Computed values

Gd₂MoO₆ [No. 142] | HSE06, on the structure from r²SCAN+U, of the electrons alone, at long wavelengths | refractive index: 2.032 | birefringence: 0.002